When NbW₂Se₂S₄ in R3m is calculated with r2SCAN+rVV10, the shear modulus μ is 35.2 GPa, the Young modulus is 87.3 GPa, the lateral contraction ratio ν is 0.24, the ρ_calc is 7.11 g/cm3, the B is 40.3 GPa and the universal anisotropy index (5G_V/GR + KV/KR − 6) is 5.5.
When LaNi₄Cu in P6̄m2 is calculated with DFT (r2SCAN), the shear modulus μ is 59.4 GPa, the Young modulus is 156 GPa, the lateral contraction ratio ν is 0.31, the ρ_calc is 8.51 g/cm3, the B is 140 GPa and the universal anisotropy index (5G_V/GR + KV/KR − 6) is 0.14.
We ran DFT (r2SCAN) on La₄Ir₃ in C2/m and found that its shear modulus μ is 19.6 GPa, its Young modulus is 53.2 GPa, its lateral contraction ratio ν is 0.36, its ρ_calc is 9.36 g/cm3, its B is 61.5 GPa and its universal anisotropy index (5G_V/GR + KV/KR − 6) is 0.50.
We ran r2SCAN+rVV10 on InGeTe₃ in P3̄1m and found that its shear modulus μ is 15.4 GPa, its Young modulus is 38.8 GPa, its lateral contraction ratio ν is 0.26, its ρ_calc is 5.94 g/cm3, its B is 22.8 GPa and its universal anisotropy index (5G_V/GR + KV/KR − 6) is 2.3.
When Li₃CuFe₂O₆ in C2/m is calculated with DFT (r2SCAN), the shear modulus μ is 77 GPa and the Young modulus is 193 GPa.
We ran r2SCAN+rVV10 on C₁₂H₁₁CuIN₃O in P1̄ and found that its shear modulus μ is 4.6 GPa, its Young modulus is 12.4 GPa, its lateral contraction ratio ν is 0.33, its ρ_calc is 2.17 g/cm3, its B is 10.0 GPa and its universal anisotropy index (5G_V/GR + KV/KR − 6) is 3.7.
When Y₃Mg₃RhCuAl in P6̄ is calculated with DFT (r2SCAN), the shear modulus μ is 27.4 GPa, the Young modulus is 72.1 GPa, the lateral contraction ratio ν is 0.31, the ρ_calc is 4.47 g/cm3, the B is 64.1 GPa and the universal anisotropy index (5G_V/GR + KV/KR − 6) is 1.2.
When Os7B3 in P63mc is calculated with DFT (r2SCAN), the shear modulus μ is 109 GPa and the Young modulus is 298 GPa.
When CaAg₅In₇ in Imm2 is calculated with DFT (r2SCAN), the shear modulus μ is 25 GPa and the Young modulus is 66 GPa.
When CaIn₂F₆ in C2/c is calculated with DFT (r2SCAN), the shear modulus μ is 27.3 GPa, the Young modulus is 72.6 GPa, the lateral contraction ratio ν is 0.33, the ρ_calc is 4.97 g/cm3, the B is 68.7 GPa and the universal anisotropy index (5G_V/GR + KV/KR − 6) is 0.60.
When PdPt₂Cu in P4/mmm is calculated with DFT (r2SCAN), the shear modulus μ is 59.1 GPa, the Young modulus is 163 GPa, the lateral contraction ratio ν is 0.38, the ρ_calc is 16.3 g/cm3 and the B is 220 GPa.
When TlFeC3O4N in P213 is calculated with DFT (r2SCAN), the shear modulus μ is 4.4 GPa, the Young modulus is 11.9 GPa, the lateral contraction ratio ν is 0.33, the ρ_calc is 3.58 g/cm3, the B is 11.9 GPa and the universal anisotropy index (5G_V/GR + KV/KR − 6) is 0.27.
When La₂ScZrAs₄ in P2/m is calculated with DFT (r2SCAN), the shear modulus μ is 53.5 GPa, the Young modulus is 133 GPa, the lateral contraction ratio ν is 0.25, the ρ_calc is 6.03 g/cm3, the B is 87.3 GPa and the universal anisotropy index (5G_V/GR + KV/KR − 6) is 0.77.
When Pt₃Sb₂ in Ibam is calculated with DFT (r2SCAN), the shear modulus μ is 25.4 GPa, the Young modulus is 72.2 GPa, the lateral contraction ratio ν is 0.42, the ρ_calc is 14.3 g/cm3, the B is 149 GPa and the universal anisotropy index (5G_V/GR + KV/KR − 6) is 16.
We ran DFT (r2SCAN) on CaCl2F8 in P4/mcc and found that its shear modulus μ is 17 GPa and its Young modulus is 39 GPa.
We ran DFT (r2SCAN) on Ca₅As₈ in C2/m and found that its shear modulus μ is 34 GPa and its Young modulus is 82 GPa.